Simulation summary

Calculations on a bilayer with molybdenum ditelluride on top of phosphorene with HSE06 with r2SCAN's spin-orbit shift yield a calculated bandgap of phosphorene of 1.554 eV and a calculated bandgap of MoTe2 of 1.367 eV.
With HSE06 with r2SCAN's spin-orbit shift, we obtain for ZnPS3 on In2Se3-oct a calculated bandgap of In2Se3-oct of 1.504 eV and a calculated bandgap of ZnPS3 of 3.430 eV.
With HSE06 with r2SCAN's spin-orbit shift, we obtain for a bilayer with zirconium diselenide on top of molybdenum diselenide a calculated bandgap of MoSe2 of 1.795 eV and a calculated bandgap of ZrSe2 of 1.075 eV.
With HSE06 with r2SCAN's spin-orbit shift, we obtain for a bilayer with SiH on top of antimony telluride a calculated bandgap of Sb2Te3 of 0.718 eV and a calculated bandgap of SiH of 2.91 eV.
With HSE06 with r2SCAN's spin-orbit shift, we obtain for PbO on ZrS2 (remark: unreliable, as it has next to no gap) a calculated bandgap of ZrS2 of 1.98 eV and a calculated bandgap of PbO of 3.56 eV.
Calculations on a bilayer with PtSTe on top of zirconium nitride chloride with HSE06 with r2SCAN's spin-orbit shift (remark: unreliable, as it has next to no gap) yield a calculated bandgap of ZrNCl of 2.88 eV and a calculated bandgap of PtSTe of 1.23 eV.
With HSE06 with r2SCAN's spin-orbit shift, we obtain for a bilayer with WTeS on top of MoSTe a calculated bandgap of MoSTe of 1.49 eV and a calculated bandgap of WTeS of 1.65 eV.
With HSE06 with r2SCAN's spin-orbit shift, we obtain for a bilayer with molybdenum disulfide on top of molybdenum trioxide (remark: unreliable, as it has next to no gap) a calculated bandgap of MoO3 of 3.04 eV and a calculated bandgap of MoS2 of 2.07 eV.
Calculations on a bilayer with lead(II) oxide on top of bismuth telluroiodide with HSE06 with r2SCAN's spin-orbit shift yield a calculated bandgap of BiTeI of 1.17 eV and a calculated bandgap of PbO of 3.56 eV.
With HSE06 with r2SCAN's spin-orbit shift, we obtain for a bilayer with MoTeS on top of palladium diselenide a calculated bandgap of PdSe2 of 2.25 eV and a calculated bandgap of MoTeS of 1.49 eV.
Calculations on SrFI on GaSe with HSE06 with r2SCAN's spin-orbit shift yield a calculated bandgap of GaSe of 2.98 eV and a calculated bandgap of SrFI of 5.42 eV.
Calculations on a bilayer with ZrSeS on top of MoSSe with HSE06 with r2SCAN's spin-orbit shift yield a calculated bandgap of MoSSe of 1.94 eV and a calculated bandgap of ZrSeS of 1.38 eV.
Calculations on a bilayer with MoSSe on top of PtSeTe with HSE06 with r2SCAN's spin-orbit shift yield a calculated bandgap of PtSeTe of 1.131 eV and a calculated bandgap of MoSSe of 1.938 eV.
Calculations on Bi2Te2Se on PbI2 with HSE06 with r2SCAN's spin-orbit shift yield a calculated bandgap of PbI2 of 2.54 eV.
With HSE06 with r2SCAN's spin-orbit shift, we obtain for PtSe2 on ZrSeS a calculated bandgap of ZrSeS of 1.38 eV and a calculated bandgap of PtSe2 of 1.74 eV.
With HSE06 with r2SCAN's spin-orbit shift, we obtain for MoS2 on PtTe2 a calculated bandgap of PtTe2 of 0.646 eV and a calculated bandgap of MoS2 of 2.07 eV.
Calculations on a bilayer with tungsten disulfide on top of palladium diselenide with HSE06 with r2SCAN's spin-orbit shift yield a calculated bandgap of PdSe2 of 2.25 eV and a calculated bandgap of WS2 of 2.04 eV.
With HSE06 with r2SCAN's spin-orbit shift, we obtain for a bilayer with molybdenum ditelluride on top of germanium monohydride a calculated bandgap of GeH of 1.95 eV and a calculated bandgap of MoTe2 of 1.37 eV.
Calculations on a bilayer with gallium germanium telluride on top of molybdenum sulfide selenide with HSE06 with r2SCAN's spin-orbit shift yield a calculated bandgap of MoSeS of 1.94 eV and a calculated bandgap of GaGeTe of 1.58 eV.
Calculations on a bilayer with WSi2N4 on top of WTeSe with HSE06 with r2SCAN's spin-orbit shift yield a calculated bandgap of WTeSe of 1.49 eV and a calculated bandgap of WSi2N4 of 2.73 eV.